tetragonal LaNiAgGe2 (I-4m2)
functional: r²SCAN
K0: 102 GPa

hexagonal VIrMn (P63/mmc)
functional: SevenNet-0 (machine-learned potential)
K0: 203 GPa

rhombohedral TiMn4Co10Ga5 (R-3m)
functional: r²SCAN
K0: 185 GPa

YMo6Se8 (R-3)
functional: r²SCAN
K0: 80 GPa

rhombohedral KZr3C2S2 (R-3m)
functional: r²SCAN
K0: 118 GPa

hexagonal La2MgC (P63/mmc)
functional: r²SCAN
K0: 36 GPa

tetragonal LuInP2O8 (I-4m2)
functional: r²SCAN
K0: 162 GPa

Mn3Fe2Ge3O12 garnet
functional: r2SCAN+U
K0: 145 GPa

monoclinic Ho2O2(SO4) (C2/c)
functional: r²SCAN
K0: 140 GPa

orthorhombic Zn3HgSe4 (Pmm2)
functional: SevenNet-l3i5 (machine-learned potential)
K0: 52 GPa

tetragonal MgAu5Hg2 (I4/mmm)
functional: PBEsol
K0: 122 GPa

rhombohedral FeCu2Al4 (R-3m)
functional: r²SCAN
K0: 120 GPa

tetragonal TiSnO4 (P-421m)
functional: r2SCAN+U
K0: 220 GPa

tetragonal Nb6RhPd (I4/mmm)
functional: r²SCAN
K0: 194 GPa

monoclinic TlBiO2 (P2/c)
functional: r²SCAN
K0: 19 GPa

AuIn2SbTe2 (I-4m2)
functional: PET-OMAD-S (machine-learned potential)
K0: 46 GPa

orthorhombic TiRhPdAu (Pmmm)
functional: r²SCAN
K0: 209 GPa

SnH5C2PO3 (Cc)
functional: r2SCAN+rVV10
K0: 17 GPa

triclinic Ca8Al3 (P-1)
functional: r²SCAN
K0: 28 GPa

monoclinic Pd8SnP2 (C2/m)
functional: r²SCAN
K0: 167 GPa

Ba5As2OS (Cmc21)
functional: r2SCAN+rVV10
K0: 34 GPa

PtAuNi2Si2 (P3m1)
functional: PET-OMat-S (machine-learned potential)
K0: 138 GPa

Sr2Rh2Al3 (C2/m)
functional: r²SCAN
K0: 70 GPa

Rb2Ba(CO3)2 (R-3m)
functional: r²SCAN
K0: 41 GPa